Computed values

We ran PET-OMAD-S (machine-learned potential) on Sc8C4S2TeSe [No. 44] and found that its cell volume V is 506.2 Å³ and its number of atoms in the cell is 32.
When TiGeO4 [No. 115] is calculated with DFT (PBE), the cell volume V is 61.60 Å³, the number of atoms in the cell is 6 and the volume per atom is 10.27 Å³.
We ran r2SCAN meta-GGA on NaNb3O6F3 [No. 5] and found that its cell volume V is 728.0 Å³ and its number of formula units Z is 4.
When HfTi2Sn2C2 [R-3m] is calculated with r2SCAN meta-GGA, the cell volume V (hexagonal axes) is 327.8 Å³ and the number of atoms in the cell is 21.
We ran r2SCAN meta-GGA on CaAu3Al7 [No. 167] and found that its cell volume V (hexagonal axes) is 1192 Å³, its number of formula units Z is 6 and its volume per atom is 18.06 Å³.
When Y6C2NO3 [No. 12] is calculated with r2SCAN meta-GGA, the cell volume V is 357.9 Å³ and the number of formula units Z is 2.
When Fe2PdNi6 [No. 12] is calculated with EAM (force field), the cell volume V is 207.9 Å³ and the number of atoms in the cell is 18.
When BaCa3Ge4O12 [No. 6] is calculated with DFT (PBEsol), the cell volume V is 217.0 Å³, the number of formula units Z is 1 and the volume per atom is 10.85 Å³.
We ran revPBE+D3 on zircon-type lutetium orthophosphate and found that its cell volume V is 278.6 Å³ and its number of atoms in the cell is 24.
When BaSrCd2 [No. 225] is calculated with PET-OMAD-S (machine-learned potential), the cell volume V (16 atoms) is 537.3 Å³.
When gallia (Ga2O3) [No. 194] is calculated with AM05, the cell volume V is 104.0 Å³, the number of formula units Z is 2 and the volume per atom is 10.40 Å³.
We ran r2SCAN meta-GGA on Ta2NbMo5 [I4/mmm] and found that its cell volume V is 262.2 Å³ and its number of atoms in the cell is 16.
We ran SCAN+rVV10 on AlMo7 [No. 123] and found that its cell volume V (Z = 1) is 123.0 Å³ and its volume per atom is 15.38 Å³.
When In2BiSbSe4Te2 [No. 8] is calculated with r²SCAN+D3(BJ), the cell volume V is 571.9 Å³ and the number of formula units Z is 2.
When Ca2Sn3Al [No. 8] is calculated with r²SCAN+SOC, the cell volume V is 322.0 Å³ and the number of formula units Z is 2.
When RbBa2NpO5 [Immm] is calculated with r2SCAN meta-GGA, the cell volume V (18 atoms) is 356.2 Å³ and the volume per atom is 19.79 Å³.
We ran DFT (PBEsol) on CrW2CN2 [Amm2] and found that its cell volume V is 113.8 Å³, its number of atoms in the cell is 12 and its volume per atom is 9.484 Å³.
When WMoIrAg [No. 51] is calculated with DFT (PBEsol), the cell volume V (8 atoms) is 120.7 Å³ and the volume per atom is 15.09 Å³.
We ran revPBE on cubic Laves phase HfCo2 and found that its cell volume V is 333.1 Å³ and its number of atoms in the cell is 24.
We ran r2SCAN meta-GGA on Li2CuTaSe4 [No. 111] and found that its cell volume V (Z = 1) is 221.6 Å³ and its volume per atom is 27.70 Å³.
We ran SevenNet-0 (machine-learned potential) on Sr-åkermanite (strontium magnesium disilicate) and found that its cell volume V (Z = 2) is 342.6 Å³ and its volume per atom is 14.27 Å³.
We ran TPSS on CuGaAl [No. 129] and found that its cell volume V is 95.01 Å³ and its number of atoms in the cell is 6.
When CrB-type zirconium monosilicide is calculated with HSE06 hybrid DFT, the cell volume V is 139.5 Å³ and the number of atoms in the cell is 8.
When 3C-SiC [F-43m] is calculated with rev-vdW-DF2, the cell volume V (8 atoms) is 83.53 Å³.